DFT results

At the r²SCAN level, beta-Ga2O3 shows a conventional cell volume of 210.1 Å³ and a number of formula units Z of 4. According to HISS+SOC, CaIrRuSn2 (space group I-4m2) has a conventional cell volume (10 atoms) of 215.1 Å³ and a volume per atom of 21.51 Å³. At the LDA level, SnPbSiO6 (space group P2) shows a conventional cell volume (Z = 1) of 171.8 Å³. At the r²SCAN+rVV10 level, BiTeSe3 (space group P21/m) shows a conventional cell volume (10 atoms) of 311.2 Å³. According to r²SCAN+U+rVV10, ilmenite-type MnGeO3 has a conventional cell volume (hexagonal axes, Z = 6) of 311.7 Å³. At the r²SCAN level, LiCoO2 (space group P-1) shows a conventional cell volume (16 atoms) of 128.2 Å³. According to GGA-PBEsol, CsHgSb (space group P63/mmc) has a conventional cell volume of 234.7 Å³, a number of formula units Z of 2 and a volume per atom of 39.12 Å³. At the r²SCAN+D3(BJ) level, Zr2Pt2S2Te5Se (space group Cm) shows a conventional cell volume of 598.0 Å³ and a number of formula units Z of 2.